First-principles data

Calculations on Ti2CoPd in P4/mmm with r2SCAN meta-GGA yield a compression modulus of 159 GPa. With r²SCAN+D3(BJ), we obtain for ordered HfS1.5Te0.5 in P3m1, no. 156 a compression modulus of 34 GPa. With r²SCAN+rVV10, we obtain for palladium(II) bromide in C2/c, no. 15 a compression modulus of 16 GPa. Calculations on BaMgH4 in Cmcm, no. 63 with r2SCAN meta-GGA yield a compression modulus of 37 GPa.